Calculated properties

r2SCAN gives intermetallic MgCoSn (space group Pnma) a relative change in magnetic moment per unit volumetric strain, (dM/M)/(dV/V) of 2.84 and a bulk modulus of elasticity of 69.2 GPa.